DFT results

The O vacancy complexed with an Y substitutional on Hf in zircon-type HfSiO4 was studied in hybrid DFT (HSE06), where its net spin moment (charge +1) equals 0 μB, its net spin moment (charge -1) equals 0 μB, its net spin moment (charge -2) equals 1 μB and its net spin moment (charge -3) equals 0 μB. Within hybrid DFT (HSE06), Ca on La's site next to Mg on Al's site in rhombohedral LaAlO3 in R-3c (remark: the host may rearrange around Ca_La–Mg_Al(+2); a level of Ca_La–Mg_Al may be missing) is found to have a net spin moment (charge +2) of 2 μB. Within hybrid DFT (HSE06), C on O's site in hexagonal La2O3 in P-3m1 (remark: the host may rearrange around C_O(+6); C_O(+6) may not be converged) is found to have a net spin moment (charge +6) of 0 μB. The Ge vacancy in rutile GeO2 was studied in hybrid DFT (HSE06) (remark: the host may rearrange around v_Ge(-1); v_Ge can rearrange into a lower defect), where its net spin moment (charge -1) equals 1 μB. A Ca substitutional on Al complexed with a C substitutional on Al in alpha-Al2O3 was studied in hybrid DFT (HSE06) (remark: the host may rearrange around C_Al–Ca_Al(+2)), where its net spin moment (charge +2) equals 2 μB. Within hybrid DFT (HSE06), a Si substitutional on Al complexed with a Si substitutional on Al in AlN (aluminum nitride) is found to have a net spin moment (charge +2) of 0 μB and a net spin moment (charge 0) of 0 μB. Within hybrid DFT (HSE06), N on O's site next to Zr on Ga's site in beta-Ga2O3 in C2/m (remark: N_O–Zr_Ga(+5) may not be converged; the host may rearrange around N_O–Zr_Ga(+5)) is found to have a net spin moment (charge +5) of 1 μB. Within hybrid DFT (HSE06), Al on Zn's site next to In on Zn's site in zinc-blende ZnSe in F-43m is found to have a net spin moment (charge +2) of 0 μB and a net spin moment (charge 0) of 0 μB.